vdW-DF-cx gives Ba3Sr2Ti5O15 (C2/m) a calculated band gap of 1.8 eV. Experimentally, Ba0.6Sr0.4TiO3 (alloy, Pm-3m) has an optical gap of 3.1 eV (ceramic, UV-vis absorption).

rev-vdW-DF2 gives the (010) HgCu2GeS3Te surface (Cm) (4.0-Å-thick slab) a calculated band gap of 1.2 eV.

HSE06 predicts that LaFeTh2N5 (I4/mcm) has a calculated band gap of 0.4 eV.

DD-PBE0 predicts that BeSrSbH (P3m1) (-1.5% [0001] uniaxial strain) has a calculated band gap of 2.0 eV.

PBEsol gives the (010) surface of CoCuInBi (Pmc21) (16.4 Å film) a calculated band gap of 0.0 eV.

DD-r²SCANH predicts that AlGa2InP4 (Amm2) has a calculated band gap of 2.0 eV.

HSE06 predicts that GaBiSr2O6 (P2_1/c) has a calculated band gap of 2.1 eV.

HSE06 gives Y2CS (R-3m) a calculated band gap of 0.4 eV.